DFT results

DFT (r2SCAN) run on O3-RhNaO2 finished: unit cell volume (hexagonal axes, 12 atoms) = 128.5 Å³
PET-OMAD-S (machine-learned potential) run on Ga4BP5 [R3m, No. 160] finished: unit cell volume (hexagonal axes, 30 atoms) = 548.4 Å³, volume per atom = 18.28 Å³
DFT (r2SCAN) run on Y3La5S8 [R-3m, No. 166] finished: unit cell volume (hexagonal axes, 48 atoms) = 1144 Å³, volume per atom = 23.83 Å³
MACE-MPA-0 (machine-learned potential) run on Fe2Y2O3S3 [P-4m2, No. 115] finished: unit cell volume (Z = 1) = 168.6 Å³